Computed values

CaLaAsSe (R3m) was studied in r2SCAN meta-GGA, where its calculated energy gap equals 1.1 eV.